Calculated properties

MgAl2SnN4 [No. 121] by r²SCAN => mass density 4.37 g cm⁻³, formation energy with respect to competing phases 60 meV/atom, E_coh 4.92 eV per atom
LaMnCoP2 [I-4m2] by PET-OMat-S (machine-learned potential) => ΔEf -1.03 eV per atom
CaPd4Al6 [No. 187] by r²SCAN => light transmittance τv of a 10 nm layer 34 %, width of the photon-energy range with hyperbolic dispersion 0.00 eV, average interband ε₂ between 800 and 2500 nm 55
Y3InO [No. 221] by LDA (VWN) => average DOS within approximately ±0.4 eV of the Fermi level 0.643 states/eV per atom
BaDyCuTe3 [No. 63] by r²SCAN+rVV10 => bulk modulus B 43 GPa
Li4Mg2SiGe [No. 35], neutral Mg vacancy (site 3 of 3), 32-atom cell by r²SCAN => maximum change in position of a host atom 1.073 Å
K2TlYO4 [No. 10] by r²SCAN => energy above the ground-state hull 21 meV/atom, E_coh 4.49 eV per atom, mass density 5.69 g cm⁻³, formation enthalpy with spin-orbit coupling -2.066 eV per atom
ScWB4 [No. 10] by r²SCAN => net magnetic moment μ 0.00 μB per atom